Computed values

LaAg₄Sn₂ (P4₂/mnm) by r2SCAN meta-GGA → unit cell volume 313.3 Å³, number of formula units Z 2